Computed values

Within r2SCAN+rVV10 with HSE06 band edges, a hexagonal TaB$_2$(0001) contact on cubic SrO(100) (remark: this method failed a lab check: a barrier's change between two metals on one substrate) is found to have an n-type Schottky barrier of 0.31 eV and a p-type Schottky barrier of 4.47 eV.

P63/mmc V2AlC(0001) on Pnnm PtO2(100) was studied in r2SCAN+rVV10 with HSE06 band edges (remark: this method failed a lab check: a barrier's change between two metals on one substrate), where its n-type Schottky barrier equals 1.03 eV and its p-type Schottky barrier equals 1.08 eV.